Calculated properties

## AlGa2La3O9 in P-3m1
DFT (r2SCAN) results
shear modulus: 123 GPa
tensile modulus: 308 GPa
Poisson's ratio σ: 0.25
density: 7.07 g/cm^3
bulk modulus (K): 204 GPa
universal elastic anisotropy index: 0.06

## filled skutterudite CeFe4P12, P-site Ge (Ge(P)), at the chemical potential limit most favorable to the defect
r²SCAN with HSE06 band edges results
defect formation enthalpy with the Fermi energy at midgap: 0.88 eV

## BaIr4S8 in C2/m
r²SCAN + spin-orbit coupling results
remark: The undoped crystal's own electrons and holes change the coefficient by 10 μV/K or more up to 10¹⁹ per cm³ at 900 K, and the second set's often at heavier doping and lower temperature too. Those values hang on the gap, and on giving electrons and holes the same relaxation time. r2SCAN usually makes a gap too narrow. HSE06 gives these bands a gap of 1.61 eV
σ/τ (undoped, 600 K): 0.00028 ×10¹⁸ per Ω m s
σ/τ (undoped, 900 K): 0.013 ×10¹⁸ per Ω m s

## HfTi2Au in P4/mmm, on the lattice of HfZr2Au
PET-OMat-S (machine-learned potential) results
wavenumber of the lowest-lying optical phonon at the Brillouin zone centre (negative if imaginary): 50.69 1/cm

## IrLa4Ru in Cmmm
DFT (r2SCAN) results
average volume per atom: 32.9 Å³ per atom

## ordered K0.5Na0.5Cl in R-3m
r²SCAN+rVV10 results
hull distance: 18 meV atom⁻¹
cohesive energy per atom: 3.37 eV atom⁻¹
density: 2.15 g/cm^3
lab value: K0.5Na0.5Cl (alloy, Fm-3m): density 2.0368 g/cm³ (directly measured bulk density, includes Schottky defects)

## As3Pd4Sr2 in I-4m2, P = 4 GPa
DFT (r2SCAN) results
mean density of states in a window of roughly ±0.2 eV centred on E_F: 0.405 states/eV per atom

## film of PbBrF(001) (P4/nmm) on Cu2O(110) (Pn-3m)
r²SCAN+rVV10 with HSE06 band edges results
valence-band offset (PbBrF minus Cu2O): -2.84 eV

## B2Ir5Sc2Zn in P4/mbm
DFT (r2SCAN) results
absorptive part ε_2 of the interband dielectric function averaged from 800 to 2500 nm: 17

## BaPPd in P63/mmc, keeping the BaCuP lattice
DFT (LDA) results
mean density of states in a window of roughly ±0.2 eV centred on E_F: 0.602 states/eV per atom

## ordered NaGa0.5Al0.5Te2 in I-4
r²SCAN + spin-orbit coupling results
valence-band spin splitting Δ_v: 15 meV
valence-band spin-splitting coefficient α: 0.29 eV Å
spin splitting of the conduction band: 0.00 meV

## AuCu2Zn3 in Cmmm
DFT (r2SCAN) results
free-carrier plasma frequency: 8.61 eV
root mean square (RMS) electron velocity on the Fermi surface: 12.5 ×10⁵ m/s
electrical resistivity times electron MFP: 8.55 ×10⁻¹⁶ Ω m²
minimum plasma energy ħω_p: 8.46 eV
largest principal plasma frequency: 8.79 eV
ρ × λ (best axis): 8.25 ×10⁻¹⁶ Ω m²